{"formula": "calcium nickel iron oxide (Ca2NiFeO4)", "sg": "I4/mmm, #139", "xc": "DFT-r2SCAN", "unit-cell volume [Å³]": 185.8, "number of formula units Z": 2}